| Compound | Space group | Theory | Result |
|---|---|---|---|
| Ta2NbN3 | Amm2 | MACE-MPA-0 (machine-learned potential) | volume of the unit cell (Z = 2) 130.7 Å³ |
| NbRh$_{2}$B$_{2}$ | P4/mbm, No. 127 | r2SCAN meta-GGA | cell volume V 114.9 Å³; number of atoms in the cell 10; volume per atom 11.49 Å³ |
| Ag$_{5}$CuSn$_{2}$ | Pmm2, No. 25 | DFT (PBE) | unit cell volume 149.5 Å³; number of formula units Z 1 |
| Fe4BiAs | Imma | PET-OMat-S (machine-learned potential) | unit-cell volume (24 atoms) 383.1 Å³; volume per atom 15.96 Å³ |
| CsHBr$_{2}$ | I4/mcm, No. 140 | PET-OMAD-S+D3(BJ) (machine-learned potential) | volume of the unit cell (16 atoms) 499.7 Å³ |
| Pt$_{2}$Ni$_{3}$Al$_{5}$ | P2/m, No. 10 | DFT (PBEsol) | cell volume 127.8 Å³; number of atoms in the cell 10 |
| LaAg$_{2}$Br$_{5}$ | C2/c, No. 15 | r2SCAN+rVV10 | volume of the conventional unit cell (Z = 4) 973.8 Å³; volume per atom 30.43 Å³ |
| O3-NaCoO2 | R-3m | PBE+U | unit cell volume (hexagonal axes, 12 atoms) 116.5 Å³ |
| ZnGeAsP | I2$_{1}$2$_{1}$2$_{1}$, No. 24 | r2SCAN meta-GGA | volume of the conventional unit cell (Z = 4) 338.7 Å³; volume per atom 21.17 Å³ |
| Al$_{6}$NP$_{5}$ | Pmm2, No. 25 | PET-OMat-S (machine-learned potential) | unit-cell volume (12 atoms) 225.6 Å³; volume per atom 18.80 Å³ |
| PtAu$_{2}$F$_{8}$ | P2$_{1}$/c, No. 14 | r2SCAN meta-GGA | cell volume V 300.7 Å³; number of formula units Z 2; volume per atom 13.67 Å³ |
| Mg$_{4}$Si$_{3}$GeN$_{8}$ | P1, No. 1 | PET-MAD-S 1.6 (machine-learned potential) | volume of the conventional unit cell (16 atoms) 174.3 Å³ |
| LiAl$_{3}$ | Cmmm, No. 65 | r2SCAN meta-GGA | unit cell volume (Z = 2) 129.0 Å³; volume per atom 16.12 Å³ |
| K$_{2}$AuBi | Cmcm, No. 63 | r2SCAN+rVV10 | cell volume V 548.0 Å³; number of formula units Z 4; volume per atom 34.25 Å³ |
| SrRuO3 | C2/m | MACE-MPA-0 (machine-learned potential) | volume of the unit cell 397.2 Å³; number of formula units Z 6; volume per atom 13.24 Å³ |
| SrZn$_{2}$AlGe | I4mm, No. 107 | HSE06 hybrid DFT | cell volume 207.7 Å³; number of atoms in the cell 10 |